Nb2CoPd (P4/mmm) was studied in r2SCAN, where its cell volume V equals 60.92 Å³ and its number of formula units Z equals 1.
SrCa2Cd (P4mm) was studied in r²SCAN+SOC, where its volume of the unit cell equals 153.2 Å³ and its number of formula units Z equals 1.